Calculated properties

Fm-3m DyH2(111) on P63/mmc Hf(0001) by r2SCAN+rVV10 -> interface separation energy 2.21 J m-2, minimum atom–atom distance between film and substrate 2.06 Å, Φ(film) − Φ(substrate) -1.68 eV